Calculated properties

SrAu3Ga2 [C2/m] / DFT-r2SCAN / E_form: -0.55 eV atom⁻¹
Th₃Ga₄ [Immm] / DFT-r2SCAN / E_form: -0.67 eV atom⁻¹
Ti₄Ag [I4/mmm] / r2SCAN+SOC / E_form: 0.01 eV atom⁻¹
Li2BeSi5 [P212121] / DFT-r2SCAN / E_form: -0.04 eV atom⁻¹